Nb3SeBr3Cl4 in No. 156
functional: DFT-HSE06
theoretical band-gap energy: 1.67 eV

Sr2Ta2O7 in No. 227
functional: DFT-r2SCAN
total magnetic moment per atom: 0.00 μ_B/atom

Ni6GaSe2 in I4mm
functional: DFT-r2SCAN
average Bader volume of Ni: 11.1 Å3
average Bader volume of Ga: 11.1 Å3
average Bader volume of Se: 20.0 Å3

InRhF6 in No. 12, free-standing 2D crystal, 1 layer
functional: PET-MAD-S 1.6+D3(BJ) (machine-learned potential)
enthalpy of formation: -2.18 eV atom⁻¹

K2CdFeF6 in No. 139
functional: r2SCAN+U
average electron effective mass: 0.53 m0

Sc6IrBi2 in No. 189
functional: DFT-r2SCAN
plasma frequency ω_p: 1.72 eV
Fermi-surface rms average of v_F: 2.22 ×10⁵ m/s
ρλ: 40.1 ×10⁻¹⁶ Ω m²
ω_p,min: 1.21 eV
maximum Drude plasma frequency: 2.44 eV
ρ_0λ along the best axis: 20.4 ×10⁻¹⁶ Ω m²

Y2AgBiO6 in No. 146
functional: DFT-r2SCAN
static dielectric constant: 14.1

Rb2SrV4O12 in P4/nbm
functional: r2SCAN+U
elastic shear modulus: 23 GPa
E-modulus: 59 GPa